{"compound": "rocksalt hafnium carbide", "space_group": "Fm-3m", "method": "PBEsol", "unit cell volume (8 atoms) [Å³]": 97.68, "volume per atom [Å³]": 12.21}
{"compound": "Sc2SSe2", "space_group": "Immm", "method": "LDA", "unit cell volume [Å³]": 214.5, "number of formula units Z": 2}
{"compound": "Ga2SrTe4", "space_group": "I422", "method": "r2SCAN", "unit cell volume (14 atoms) [Å³]": 470.7}
{"compound": "gamma′-trinickel aluminide", "space_group": "Pm-3m", "method": "vdW-DF2", "unit cell volume [Å³]": 48.36, "number of formula units Z": 1}
{"compound": "Al3GaTe6", "space_group": "P1", "method": "SevenNet-0 (machine-learned potential)", "unit cell volume [Å³]": 329.1, "number of formula units Z": 1}
{"compound": "delafossite silver indium oxide", "method": "PBE", "unit cell volume (hexagonal axes, 12 atoms) [Å³]": 184.4}
{"compound": "Ag2MgBa", "space_group": "R-3m", "method": "SOGGA", "unit cell volume (hexagonal axes) [Å³]": 325.1, "number of formula units Z": 3, "volume per atom [Å³]": 27.09}
{"compound": "Sr2Ag2PSb", "space_group": "P-6m2", "method": "MACE-MPA-0 (machine-learned potential)", "unit cell volume [Å³]": 157.2, "number of atoms in the cell": 6}
{"compound": "Rb2Mn2O3(SeO3)2", "space_group": "R3m", "method": "r²SCAN+U", "unit cell volume (hexagonal axes, 45 atoms) [Å³]": 662.0}
{"compound": "Pd2AuCu2", "space_group": "Cmcm", "method": "vdW-DF3-opt2", "unit cell volume [Å³]": 281.5, "number of formula units Z": 4}
{"compound": "body-centered cubic vanadium", "method": "r2SCAN", "unit cell volume (2 atoms) [Å³]": 26.52}
{"compound": "C11H10ClCuN3O2", "space_group": "P-1", "method": "r²SCAN+rVV10", "unit cell volume (56 atoms) [Å³]": 551.0}
{"compound": "α-yttrium fluorosulfide", "space_group": "P4/nmm", "method": "r2SCAN", "unit cell volume (Z = 2) [Å³]": 97.32, "volume per atom [Å³]": 16.22}
{"compound": "Rb2GaI6O18", "space_group": "R-3", "method": "r2SCAN", "unit cell volume (hexagonal axes) [Å³]": 1283, "number of formula units Z": 3}
{"compound": "CsCl-type AgLi", "method": "PET-OMAD-S (machine-learned potential)", "unit cell volume (Z = 1) [Å³]": 30.00}
{"compound": "Sn4PbGeTe6", "space_group": "C2/m", "method": "PET-OMat-S (machine-learned potential)", "unit cell volume [Å³]": 776.5, "number of formula units Z": 2}